First-principles data

r²SCAN+rVV10 run on Zn4InP5 (P-3m1) finished: unit cell volume (10 atoms) = 193.7 Å³
PET-OMat-S (machine-learned potential) run on fcc lanthanum (Fm-3m) finished: unit cell volume = 146.6 Å³, number of atoms in the cell = 4
PET-MAD-S 1.6 (machine-learned potential) run on SnSi3 (Fmm2) finished: unit cell volume = 396.3 Å³, number of atoms in the cell = 16
DFT (r2SCAN) run on MgCdZnTeSe2 (Pm) finished: unit cell volume = 336.1 Å³, number of formula units Z = 2
SevenNet-l3i5 (machine-learned potential) run on HfTi3O8 (Cmmm) finished: unit cell volume (24 atoms) = 268.6 Å³, volume per atom = 11.19 Å³
r²SCAN+rVV10 run on HgZnSeS (R3m) finished: unit cell volume (hexagonal axes) = 286.9 Å³, number of atoms in the cell = 12
DFT (PBEsol) run on InGa4AlAs6 (P3) finished: unit cell volume = 283.0 Å³, number of atoms in the cell = 12
DFT-LDA run on LaHg2 (P6/mmm) finished: unit cell volume (Z = 1) = 73.46 Å³